Simulation summary

According to r2SCAN+rVV10, AlB2-type YSi2(11-20) grown on trigonal CaZn2As2(0001) has a shortest nearest-neighbour distance across the interface of 2.46 angstrom and an interface dipole potential of -0.53 eV.
At the r2SCAN+U level, BaHo2CoO5 [Pnma, no. 62] shows an effective mass of electrons of 5.50 m_0.
At the r2SCAN+rVV10 with HSE06 band edges level, a Sn-on-Ga antisite (SnGa) in MgGa2SnAs4 [I-42m, no. 121] (in the growth that favours it most) shows a formation energy E_f of the defect with charge +1 for a Fermi level at the top of the valence band of -0.62 eV and a formation energy E_f of the defect with charge 0 for a Fermi level at the top of the valence band of 0.54 eV.
According to DFT-r2SCAN, LaPd2AsP [P4/nmm, no. 129] has a La 5d partial density of states at the Fermi level per eV per La atom of 0.31, a La 4f partial density of states at the Fermi level per eV per La atom of 0.080, a Pd 4d partial density of states at the Fermi level per eV per Pd atom of 0.25, an As 4s partial density of states at the Fermi level per eV per As atom of 0.029, an As 4p partial density of states at the Fermi level per eV per As atom of 0.24 and a P 3p partial density of states at the Fermi level per eV per P atom of 0.36.
At the DFT-r2SCAN level, NaSr3TaO6 [R-3c, no. 167] shows a calculated bandgap energy of 4.40 eV.
At the r2SCAN+rVV10 level, melt-quenched amorphous hafnium zirconium oxynitride (Zr/(Hf+Zr) = 0.47, N/(N+O) = 0.25) (remark: a learned potential made the glass) shows a Cahill-Pohl minimum thermal conductivity at room temperature of 0.94 W/mK, a Cahill-Pohl lower limit to the thermal conductivity at high T of 1.1 W/mK, a longitudinal sound velocity of 5.07 km s⁻¹ and a transverse elastic wave velocity of 2.63 km s⁻¹.
According to DFT-r2SCAN, CdHfN2 [P3m1] has a compression modulus of 181 GPa.
At the DFT-HSE06 level, Sr2EuSbO6 [P21/c] shows a calculated Eg^dir of 3.68 eV.
According to DFT-r2SCAN, Ba2Zn5In3 [P-4m2] has a plasma frequency of 4.21 eV, a square root of the mean-square Fermi velocity of 6.05 ×10⁵ m/s, a product of electrical resistivity ρ and carrier mean free path λ of 18.9 ×10⁻¹⁶ Ω m², a plasma frequency along the direction where it is lowest of 3.55 eV, an ωp,max of 4.51 eV and a ρ × λ (best axis) of 16.0 ×10⁻¹⁶ Ω m².
At the r2SCAN+rVV10 shifted to the HSE06 gap level, RbAlSe2 [Fddd, no. 70] shows a refractive index at 589 nm for light polarized along a of 2.15, a refractive index along the b axis at 589 nm of 2.08 and a nc(589 nm) of 2.07.
According to r2SCAN+U, V4O5F7 [P21, no. 4] has an effective mass of electrons of 21.00 m_0.
According to r2SCAN+rVV10, C12H8F12I2N2 [P-1, no. 2] has a ratio of bulk to shear moduli (K/G) of 2.91, a longitudinal sound velocity vL of 2.68 km s⁻¹, a transverse acoustic velocity of 1.30 km s⁻¹, an average sound speed v_avg of 1.46 km s⁻¹, a Debye temperature (ΘD) of 189 K and a minimum phonon thermal conductivity of 0.55 W/mK.